Calculated properties

1. Tb4N2Se3 (C2/m): DFT-PBE density ρ 7.08 g/cm³, energy above the lowest-energy combination of other phases -15 meV per atom
2. LiBeP (P4/nmm): r2SCAN+rVV10 density ρ 2.01 g/cm³, cohesive energy E_c 3.68 eV/atom; vs lab value: density 1.98 g/cm³ (anti-PbFCl type)
3. LaHSe (P-6m2): DFT-r2SCAN density ρ 6.06 g/cm³, energy above the lowest-energy combination of other phases 19 meV per atom, cohesive energy E_c 4.67 eV/atom
4. SbBrF2 (C2): r2SCAN+D4 density ρ 4.50 g/cm³, energy above the lowest-energy combination of other phases 15 meV per atom
5. MnPd3 (Fm-3m): DFT-r2SCAN density ρ 10.27 g/cm³, energy above the lowest-energy combination of other phases 69 meV per atom, cohesive energy E_c 4.18 eV/atom, N(E_F) 0.28 per eV per atom
6. Nb2CSe2 (P-3m1): vdW-DF3-opt2 density ρ 6.90 g/cm³, energy above the lowest-energy combination of other phases -64 meV per atom, N(E_F) 0.20 per eV per atom
7. Sc(SO4)Br (P4/nmm): r2SCAN+rVV10 density ρ 3.26 g/cm³, energy above the lowest-energy combination of other phases 16 meV per atom, cohesive energy E_c 5.08 eV/atom
8. Ti5Te4 (I4/m): DFT-r2SCAN density ρ 6.18 g/cm³, energy above the lowest-energy combination of other phases -72 meV per atom, cohesive energy E_c 4.39 eV/atom
9. Pd5GaBi (P4/mmm): DFT-r2SCAN density ρ 11.47 g/cm³, energy above the lowest-energy combination of other phases 32 meV per atom, cohesive energy E_c 4.04 eV/atom, N(E_F) 0.24 per eV per atom
10. HfTaSi (P4/nmm): DFT-r2SCAN density ρ 12.12 g/cm³, energy above the lowest-energy combination of other phases 0 meV per atom, cohesive energy E_c 7.03 eV/atom, N(E_F) 0.35 per eV per atom
11. Ag2InTaTe4 (I-42m): r2SCAN+rVV10 density ρ 6.27 g/cm³, energy above the lowest-energy combination of other phases 247 meV per atom, cohesive energy E_c 3.49 eV/atom
12. La2Ir3Ga (R-3m): DFT-r2SCAN density ρ 13.36 g/cm³, energy above the lowest-energy combination of other phases 16 meV per atom, cohesive energy E_c 6.15 eV/atom, N(E_F) 0.39 per eV per atom